Formula, Space group, Case, Functional, Remark, Result, measured
GaAl3P2Sb2, P-4m2, "uniaxial [001] strain of +2%, laterally clamped", PBEsol, -, lowest optical phonon at the zone centre (negative if imaginary) 51.94 cm⁻¹, -
Zr4NiCu, I422, -, r²SCAN, -, resistivity times mean free path along worst axis 16.4 ×10⁻¹⁶ Ω m², -
Ba2Zn3Sb2O2, I4/mmm, -, r²SCAN, -, bulk modulus 60 GPa, -
Pd3Hg intermetallic, P6_3/mmc, -, r²SCAN, -, magnetic moment 0.00 μB/atom, -
magnesium hafnium zirconium nitride (Mg2HfZrN4), P2/m, at T = 300 K, r²SCAN, -, lattice thermal conductivity within one 100 nm grain (a) 5.0 W/(m K); lattice thermal conductivity within one 100 nm grain (b) 10 W/(m K); lattice thermal conductivity within one 100 nm grain (c) 8.0 W/(m K), -
barium rhodium germanide (BaRh3Ge2), P6/mmm, -, r²SCAN, -, bulk modulus 136 GPa, -
hafnium molybdenum boride (Hf3MoB4), Pm, -, r²SCAN, -, bulk modulus 226 GPa, -
Sr2MgAs2, Cmc21, Al on Mg's site, HSE06, -, transition level above valence band (+1/0) 1.82 eV; transition level below conduction band (+1/0) 0.03 eV, -
NiAgSe3, -, "(010) film, about 12 Å thick (on the ordered crystal's own axes), with Te for the outermost Se", HSE06, -, density of states within about 0.2 eV of the Fermi level 0.420 states/eV per atom, -
Zr2VS2Se4, P3m1, -, r2SCAN+SOC, -, magnetic moment 0.12 μB/atom, -
Nd(HF)(BF4)2F, P2_1/m, -, r²SCAN, -, bulk over shear modulus 2.11; longitudinal sound speed 4.54 km/s; transverse sound speed 2.45 km/s; mean sound speed 2.73 km/s; Debye temperature 355 K; minimum lattice thermal conductivity 1.0 W/(m K), -
La6Ge2C, P21/c, -, r²SCAN, -, states at the Fermi level per eV per atom of its element (La 5d) 0.57; states at the Fermi level per eV per atom of its element (La 4f) 0.052; states at the Fermi level per eV per atom of its element (Ge 4s) 0.011; states at the Fermi level per eV per atom of its element (Ge 4p) 0.12; states at the Fermi level per eV per atom of its element (C 2p) 0.12, -
KVAsI6, P312, -, r2SCAN+SOC, -, magnetic anisotropy constant 0.067 MJ/m³; magnetic anisotropy energy 0.15 meV per magnetic atom, -
Ti2Mn2Sn intermetallic, Cmmm, -, r²SCAN, -, nearest neighbours (Mn–Mn) 2.52 Å; nearest neighbours (Mn–Sn) 2.65 Å; nearest neighbours (Ti–Mn) 2.68 Å, -
KZn(HSO4)(SO4)·2H2O, P1, -, r²SCAN, -, formation energy -1.45 eV/atom, -
HfFeCo2, R-3m, -, r²SCAN, -, resistivity times mean free path along worst axis 18.2 ×10⁻¹⁶ Ω m²; spin polarisation of current 36 %, -
magnesium sulfide (MgS), R3m, -, r²SCAN, -, highest phonon frequency 435 cm-1; highest longitudinal phonon frequency at gamma 435 cm-1; mean phonon frequency 249 cm-1; Debye temperature of the mean phonon frequency 477 K; widest phonon gap 19 cm-1; zero point energy 46.3 meV/atom, "MgS (NaCl type, Fm-3m): zone-centre LO phonon 430 cm⁻¹"
Ga5N2P2As, Imm2, -, PBEsol, -, electron effective mass 0.07 m_e, -
NbP(001) [I4_1md] on top of Yb(100) [Fm-3m], -, -, r2SCAN+rVV10, -, shortest distance across 2.94 Å, -
Cd2TeS, P3m1, -, r2SCAN+rVV10 and r2SCAN, signs depend on the cell's orientation, piezoelectric stress coefficient (e15) 0.12 C/m²; piezoelectric stress coefficient (e22) -0.12 C/m²; piezoelectric stress coefficient (e31) 0.10 C/m²; piezoelectric stress coefficient (e33) -0.38 C/m², -
potassium silver lead oxide (K3AgPb2O6), C2/m, -, r²SCAN, -, volume 15.6 Å³/atom, -
Tl2PtAs2S6, P-3, -, r2SCAN+rVV10, -, field gradient Vzz (Tl) -6.06 ×10²¹ V/m²; field gradient's asymmetry (Tl) 0.00; field gradient Vzz (As) -18.1 ×10²¹ V/m²; field gradient's asymmetry (As) 0.00; quadrupole coupling size (As) 136 MHz; highest NQR line (As) 68.2 MHz, -
zincblende beryllium telluride, -, -, r2SCAN+rVV10, -, volume 22.4 Å³/atom, -
C14H10O8, C2/c, -, r2SCAN+rVV10, -, electron effective mass 5.90 m_e, -
Y3Os8B6, Fmmm, -, r²SCAN, -, volume 13.6 Å³/atom, -
C18H12, P2_1/c, -, r2SCAN+rVV10 shifted to the HSE06 gap, -, refractive index at 589 nm (at 8° from c) 1.70; refractive index at 589 nm (along b) 2.11; refractive index at 589 nm (nearly perpendicular to the bc plane) 3.62, -
CaB2N4H16, C2/m, "Si(B), 1 of 6 replaced", HSE06+D3(BJ), -, computed widest gap near the Fermi level 4.555 eV; computed gap between filled and empty levels 1.765 eV; net spin moment of the cell 1 μB; largest spin moment on one atom 0.071 μB, -
Nb4Rh5In intermetallic, P4/mmm, -, r²SCAN, -, width of hyperbolic range 0.00 eV; mean interband ε2 from 800 to 2500 nm 32, -
LaAg2AlPb intermetallic, I4mm, 1:1 superlattice, PET-OMat-S (machine-learned potential), -, elastic Debye temperature 200.4 K, -
scandium hafnium zirconium germanide (ScHfZr4Ge4), P4/m, -, r²SCAN, -, states at the Fermi level 0.64 per eV per atom, -
ScNiZn11 intermetallic, C2/m, -, r²SCAN, -, quadrupole coupling size (Ni) 4.54 MHz; highest NQR line (Ni) 2.28 MHz, -
ScPt2Ga2, P21/m, -, r²SCAN, -, unscreened plasma energy of free electrons 3.43 eV; least unscreened plasma energy over polarisations 2.30 eV; lowest plasmon 14.03 eV; sunlight absorbed by an opaque piece 48 %; daylight through a 10 nm film 25 %; width of hyperbolic range 0.00 eV, -